First-principles data

r2SCAN meta-GGA predicts that RuSe$_2$O$_6$ (P$\bar{1}$) (remark: the magnetic order is undecided) has a largest atomic moment of 1.10 μB, a magnetisation of 0.00 T and a lead of parallel spins over the best other order of -1.1 meV per magnetic atom. r2SCAN+rVV10, for the best-conducting or the mean polarisation predicts that CaIn5N2 (P-3m1) (wavelength: 633, thickness: 10) has an energy of the lowest plasmon for the best-conducting or the mean polarisation of 12.35 eV.